With r2SCAN meta-GGA, we obtain for Mg<sub>6</sub>PdPt<sub>2</sub> (P-3m1) a total DOS at the Fermi energy calculated with SOC of 0.35 per eV per atom.

Calculations on Y<sub>2</sub>RuRh (Fm-3m) with r2SCAN meta-GGA yield a heat of formation of -0.60 eV/atom.

With r2SCAN meta-GGA, we obtain for BaMg2V2O8 (I41/acd) an rms thermal displacement of Ba atoms parallel to c at 298 K of 0.098 Å, an rms displacement of Ba perpendicular to c at 298 K of 0.083 Å, an rms thermal displacement of Mg atoms parallel to c at 298 K of 0.072 Å, an rms displacement of Mg perpendicular to c at 298 K of 0.081 Å, an rms thermal displacement of V atoms parallel to c at 298 K of 0.069 Å and an rms displacement of V perpendicular to c at 298 K of 0.066 Å.

With r2SCAN meta-GGA, we obtain for Ba<sub>7</sub>MnAl<sub>16</sub>O<sub>32</sub> (P1) a shear modulus G of 42 GPa and a tensile modulus of 109 GPa.

With r2SCAN meta-GGA, we obtain for InAlTeO6 (P-31c) an electron DOS mass m<sub>de</sub> of 0.31 m0, a N<sub>C</sub> (300 K) of 4.2e+18 cm⁻³, a ΔE to next CB of 1.73 eV, a m<sub>h</sub> of 7.5 m0, an effective hole mass for density of states calculations of 23 m0 and a N<sub>V</sub> (300 K) of 2.7e+21 cm⁻³.

With r²SCAN+U, we obtain for the (001) surface of BaV3O8 (P21/m) (ending in O over O and V, from the bulk band edges) a surface IP of 7.83 eV.

With r²SCAN+U, we obtain for Np<sub>3</sub>O<sub>8</sub> (Cmmm) a magnetization M of 0.00 μB per atom.

With DFT-LDA, we obtain for the (110) WRhPt surface (I4mm) (5.8 Å thin film) a work function φ of 5.13 eV.